Formula  Symmetry  Functional  Result
Pt5S2Se4Te4  P3m1  r2SCAN+D3(BJ)  volume of the unit cell (15 atoms) 326.4 Å³
BaIr2O6  P-31m  r2SCAN meta-GGA  volume of the conventional unit cell 136.6 Å³; number of atoms in the cell 9
K6OI2Cl2  C2/m  r2SCAN+rVV10  volume of the unit cell (Z = 2) 789.1 Å³
HfRu2Si2  I4/mmm  PET-OMAD-S (machine-learned potential)  unit-cell volume 151.1 Å³; number of atoms in the cell 10
PbZnSe2  P3m1  optB88-vdW  cell volume V (Z = 1) 124.9 Å³
Hf2NbRh6Zn3  Immm  HSE06 hybrid DFT  unit cell volume 358.0 Å³; number of formula units Z 2
Mg2AsI  P3m1  PET-OMat-S (machine-learned potential)  cell volume V 109.1 Å³; number of formula units Z 1
silver gallium selenide  P42/m  PET-OMAD-S (machine-learned potential)  volume of the conventional unit cell 234.6 Å³; number of atoms in the cell 8